We ran PBEsol on KNa5As2 (space group Immm) and found that its lowest ω_opt(Γ) (< 0 if imaginary) is 50.65 cm⁻¹.
We ran PBEsol on HgCs2ClBr3 (space group Immm, orthorhombic) (under biaxial strain of +1% in the (100) plane) and found that its lowest ω_opt(Γ) (< 0 if imaginary) is 27.42 cm⁻¹, its average high-frequency dielectric constant is 3.768 and its long-wavelength index of refraction (isotropic average) is 1.941.